compound; symmetry; system; method; remark; result
Ba7Ti(BO3)6; R-3; -; DFT-r2SCAN; -; "highest phonon frequency 1348 cm-1; highest longitudinal phonon frequency at gamma 1348 cm-1; mean phonon frequency 446 cm-1; Debye temperature of the mean phonon frequency 855 K; widest phonon gap 175 cm-1; zero point energy 82.9 meV/atom"
Ba7Ir6O19; C2/m; -; DFT-r2SCAN; -; net moment 0.0 μB/atom
Tl2HgGeTe4; I-42m; -; r²SCAN+rVV10; may be too low, without LO-TO splitting; highest phonon frequency 220 cm-1
tetragonal Al4V2Hf; I4/mmm, No. 139; on the lattice of HfV2Ga4; PET-OMAD-S (machine-learned potential); -; lowest optical phonon at the zone centre (negative if imaginary) 127.8 cm⁻¹
NH4CdCl3; Pnma; -; r²SCAN+rVV10 shifted to the HSE06 gap; -; "onset of direct absorption at 1 per μm 5.28 eV; calculated onset above band gap 0.18 eV; onset of direct absorption at 10 per μm 5.95 eV; direct absorption at 589 nm 0.00 per μm; efficiency of an ideal solar cell 0.5 μm thick by direct absorption 0.0 %"
Hf3Pd2Ga4; C2/m; -; DFT-r2SCAN; -; resistivity times mean free path along worst axis 24.5 ×10⁻¹⁶ Ω m²
trigonal Pt2Sn2TaSe10; P-3m1, No. 164; +1.6% uniaxial strain along [1-100], other dimensions held; DFT (LDA); -; density of states within about 0.4 eV of the Fermi level 0.242 states/eV per atom
monoclinic RuSc3C4(001) surface; C2/m, No. 12; terminated by a half-occupied layer of Sc, with Sc, 2 C and Ru beneath; DFT-r2SCAN; -; outer atoms move out from slab middle (Sc) -0.19 Å
KTiO2; P41212; -; r²SCAN+rVV10; -; "largest atomic moment 0.57 μB; magnetisation 0.18 T; lead of parallel spins over the best other order 8 meV per magnetic atom"
epsilon-Hf3N2(01-15) surface; -; -; r²SCAN+rVV10; -; surface energy 2.1 J/m2
monoclinic Mn3CrP4O16; Pm, No. 6; -; r²SCAN+U; -; mean electron mass 2.50 m_e
triclinic C10H8Cl2CoN2; P-1, No. 2; -; r²SCAN+rVV10; -; "effective density of valence states at 300 K 1.1e+21 per cm³; distance to the next valence band of its spin 0.00 eV; distance to the valence top of the other spin 0.47 eV"